formula & space group & system & theory & result \\
\hline
SrSc4O6(130) slab & Cmcm & outermost layer Sr, subsurface half a plane of O and 2 O & r²SCAN & outer atoms move out from slab middle (Sr) 0.11 Å \\
Sr5Rh14B10 & Fmmm & (001) surface, ending in half a plane of Rh over Sr & r²SCAN & outer atoms move out from slab middle (Rh) -0.21 Å \\
CsSmMnSe3 & Cmcm & (021) surface, ending in half a plane of Sm over Se & r2SCAN+rVV10 & outer atoms move out from slab middle (Sm) -0.38 Å \\
Ca2MnTa2O8 & C2/c & (001) surface, ending in half a plane of O over half a plane of O, half a plane of O and O & r2SCAN+U & outer atoms move out from slab middle (O) -0.54 Å \\
Mg2Ni3Si & R-3m & (10-11) surface, ending in half a plane of Ni over Mg & r²SCAN & outer atoms move out from slab middle (Ni) -0.16 Å \\
Rb2CrO4(001) slab & Pnma & outermost layer Rb, subsurface 2 O & r²SCAN & outer atoms move out from slab middle (Rb) -0.13 Å \\
SrCa3Cu(100) slab & P21/m & outermost layer Sr, subsurface Ca & r²SCAN & outer atoms move out from slab middle (Sr) -0.35 Å \\
TiSiO4(110) slab & F-43m & outermost layer O, subsurface TiSiO2 & r²SCAN & outer atoms move out from slab middle (O) -0.08 Å \\
Ba3InCl3F6 & P63/m & (11-20) surface, ending in Cl over BaCl and BaF2 & r²SCAN & outer atoms move out from slab middle (Cl) -0.01 Å \\
GeS(103) slab & P4/nmm & outermost layer S, subsurface Ge and S & r2SCAN+rVV10 & outer atoms move out from slab middle (S) 0.17 Å \\
ErNi4Au & F-43m & (100) surface, ending in half a plane of Au over 2 Ni & r²SCAN & outer atoms move out from slab middle (Au) -0.22 Å \\
InSb3S6(001) slab & P21/m & outermost layer S, subsurface Sb and S & r2SCAN+rVV10 & outer atoms move out from slab middle (S) -0.03 Å \\